Q: What does DFT-r2SCAN give for AuAg4Pd4 [I4/mmm]?
A: The electrons per atom (filled shells, Pd 4d) is 9.5, the band centre from the Fermi level (filled shells, Pd 4d) is -2.00 eV, the electrons per atom (filled shells, Ag 4d) is 9.9, the band centre from the Fermi level (filled shells, Ag 4d) is -4.31 eV, the electrons per atom (filled shells, Au 5d) is 9.8 and the band centre from the Fermi level (filled shells, Au 5d) is -4.09 eV.

Task: estimate the DFT-r2SCAN result for AgAsS2 [C2/c].
Answer: elastic constant (C44) 7.3 GPa, elastic constant (C55) 19.6 GPa, elastic constant (C66) 6.1 GPa, elastic constant (C15) -0.7 GPa, elastic constant (C25) 6.7 GPa and elastic constant (C35) -16.1 GPa

Task: estimate the DFT-r2SCAN result for MgAu3Zn2 [P4/mmm] (remark: metallic, and in good metals electrons carry most of the heat).
Answer: bulk over shear modulus 4.05, longitudinal sound speed 3.49 km/s, transverse sound speed 1.51 km/s, mean sound speed 1.70 km/s, Debye temperature 200 K and minimum lattice thermal conductivity 0.57 W/(m K)

Task: estimate the DFT-PBEsol result for CuNb5 [Cmmm].
Answer: elastic Debye temperature 324.4 K

Task: estimate the r2SCAN+SOC result for the (110) surface of Cu2Pt3Mo [P4/mmm] (thickness t = 11.7 Å) (remark: doubtful: it includes the strain energy of another functional's geometry).
Answer: surface energy 2.31 J/m2

Task: estimate the DFT (LDA) result for Sc4TeSe5 [C2].
Answer: volume 23.7 Å³/atom

Q: What does DFT-r2SCAN give for Li2Rb3F6 [Fmmm]?
A: The spin polarisation of current is -100 %.

Q: What does DFT-r2SCAN give for CuTiSi [Pnma]?
A: The mean linear thermal expansion (100 K) is 4.8 ppm/K, the mean linear thermal expansion (200 K) is 8.5 ppm/K, the mean linear thermal expansion (300 K) is 9.9 ppm/K, the mean linear thermal expansion (400 K) is 10.4 ppm/K, the mean linear thermal expansion (500 K) is 10.8 ppm/K and the mean linear thermal expansion (700 K) is 11.1 ppm/K.

Task: estimate the diffusion Monte Carlo on cohesion (with LDA's fixed nodes) result for LiBSe2 [I-42d].
Answer: cohesive energy by diffusion Monte Carlo 3.89 eV per atom

Task: estimate the DFT-HSE06 result for the (100) surface of PtRuTa2 [I4/mmm] (thickness t = 6.1 Å).
Answer: density of states within about 0.2 eV of the Fermi level 0.731 states/eV per atom

Q: What does DFT-PBEsol give for SrBaKRbCl6 [R3] (remark: without LO-TO splitting)?
A: The highest zone-center phonon is 222 cm-1.

Q: What does r2SCAN+U+rVV10 give for FeCo5O12 [C2/m]?
A: The other spins edge below the valence band top is 0.11 eV and the other spins edge above the conduction band bottom is 0.34 eV.

Task: estimate the DFT-r2SCAN result for Ti3Nb3Ge2 [R32].
Answer: states at the Fermi level per eV per atom of its element (Ti 3d) 1.32, states at the Fermi level per eV per atom of its element (Nb 4d) 1.32, states at the Fermi level per eV per atom of its element (Ge 4s) 0.026 and states at the Fermi level per eV per atom of its element (Ge 4p) 0.28

Q: What does DFT-r2SCAN give for Re2Ag6O8TeSe [P2_1]?
A: The depth of the self-trapped electron's level is 0.90 eV and the electron self-trapping energy is 0.20 eV.

Q: What does r2SCAN+rVV10 with HSE06 band edges give for cubic La (111) on top of cubic CeO2 (111) (remark: this method failed a lab check: a barrier's change between two metals on one substrate)?
A: The electron barrier is 0.70 eV and the hole barrier is 2.78 eV.

Q: What does r2SCAN+rVV10 give for a self-trapped hole (STH) in Sn2CdBeAs4 [I-4] (remark: no self-trapped carrier was found)?
A: The trapping energy is 0.00 eV.